tetragonal NbW2CrN2 [P4mm, tetragonal] by PBEsol → volume of the conventional unit cell (Z = 1) 70.20 Å³, volume per atom 11.70 Å³
tetragonal Fe2PtPdNi2 [P4/mmm, tetragonal] by PBEsol → volume of the conventional unit cell (6 atoms) 74.16 Å³
Al2B2N3P [Amm2] by PET-OMAD-S (machine-learned potential) → volume of the conventional unit cell (16 atoms) 158.4 Å³
Cs3Rb3Zn2HgTe3 [Imm2] by PBEsol → volume of the conventional unit cell (24 atoms) 960.5 Å³